With r²SCAN, we obtain for potassium tetrasilicate (P-1) a magnetic moment per formula unit of 0.00 μB. With r²SCAN, we obtain for NaYPt2Sb2 (P63/mmc) a magnetic moment per formula unit of 0.00 μB.